DFT results

compound  symmetry  method  result
AlCo2LaC  Cmcm  r2SCAN  energy above hull 139 meV/atom; cohesive energy 5.13 eV/atom; states at Fermi level 0.56 per eV per atom; unenhanced Sommerfeld coefficient 6.55 mJ/(mol K²); density 6.48 g/cm³
Hg2TeS  I-42d  r²SCAN+rVV10  energy above hull 35 meV/atom; cohesive energy 1.93 eV/atom; states at Fermi level 0.004 per eV per atom; unenhanced Sommerfeld coefficient 0.04 mJ/(mol K²); density 7.80 g/cm³; formation energy with spin-orbit coupling -0.181 eV/atom
Co5Fe2  C2/m  r2SCAN  energy above hull 11 meV/atom; cohesive energy 4.82 eV/atom; states at Fermi level 0.70 per eV per atom; unenhanced Sommerfeld coefficient 11.62 mJ/(mol K²); density 8.59 g/cm³
Pt2Pd3Ta2  C2/m  r2SCAN  energy above hull 9 meV/atom; cohesive energy 6.28 eV/atom; states at Fermi level 0.45 per eV per atom; unenhanced Sommerfeld coefficient 7.49 mJ/(mol K²); density 16.4 g/cm³; formation energy with spin-orbit coupling -0.624 eV/atom